Formula & Functional & Remark & Result \\
\hline
Nb$_3$Ti on top of a-HfSiO$_4$ & r2SCAN with HSE06 band edges & a learned potential made the glass; doubtful & Φ$_{Bp}$ 4.804 eV \\
CoSn on amorphous SiO2 & r2SCAN with HSE06 band edges & a learned potential made the glass; doubtful & Φ$_{Bp}$ 4.90 eV \\
crystalline ScVN2 on amorphous ZrO2 with 7 O/nm² between them & r2SCAN with HSE06 band edges & a learned potential made the glass; doubtful & Φ$_{Bp}$ 4.175 eV \\
a-Zr$_{0.9}$Sr$_{0.1}$O$_{1.9}$/4H-SiC gate stack & r2SCAN with hybrid band edges & a learned potential made the glass & valence band offset (VBO, barrier for holes from 4H-SiC into Zr$_{0.9}$Sr$_{0.1}$O$_{1.9}$) 2.138 eV \\
a-Al$_{0.7}$Mg$_{0.3}$O$_{1.35}$/GaN gate stack & r2SCAN with hybrid band edges & a learned potential made the glass & valence band offset (VBO, barrier for holes from GaN into Al$_{0.7}$Mg$_{0.3}$O$_{1.35}$) 1.82 eV \\
largely disordered Ca on top of a-Al$_2$O$_3$, with 7 O/nm² at the interface & r2SCAN with HSE06 band edges & a learned potential made the glass; doubtful & Φ$_{Bp}$ 5.425 eV \\
crystalline MoAlN$_2$ on top of a-ZrO$_2$, with 7 O/nm² at the interface & r2SCAN with HSE06 band edges & a learned potential made the glass; doubtful & Φ$_{Bp}$ 3.169 eV \\
Co$_3$Cd on top of a-HfO$_2$ & r2SCAN with HSE06 band edges & a learned potential made the glass; doubtful & Φ$_{Bp}$ 4.034 eV \\
YSi on top of InAlP$_2$(001) & r2SCAN with HSE06 band edges & this method failed a lab check: a barrier's change between two contacts on one III–V crystal; this method failed a lab check: a barrier's change between two nitrides or other such compounds on Si or Ge & Φ$_{Bp}$ 1.46 eV \\
largely disordered MgNi on top of a-HfO$_2$, with 2 O/nm² at the interface & r2SCAN with HSE06 band edges & a learned potential made the glass; doubtful & Φ$_{Bp}$ 4.36 eV \\
AuNi on amorphous SiO2 & r2SCAN with HSE06 band edges & a learned potential made the glass; doubtful & Φ$_{Bp}$ 4.58 eV \\
crystalline TaTi on top of a-HfO$_2$, with 7 O/nm² at the interface & r2SCAN with HSE06 band edges & a learned potential made the glass; doubtful & Φ$_{Bp}$ 4.458 eV \\
Sn$_3$Co on top of a-ZrO$_2$ & r2SCAN with HSE06 band edges & a learned potential made the glass; doubtful & Φ$_{Bp}$ 3.689 eV \\
a-Ta$_{0.7}$Si$_{0.3}$O$_{2.35}$/GaN gate stack & r2SCAN with hybrid band edges & a learned potential made the glass & valence band offset (VBO, barrier for holes from GaN into Ta$_{0.7}$Si$_{0.3}$O$_{2.35}$) 1.576 eV \\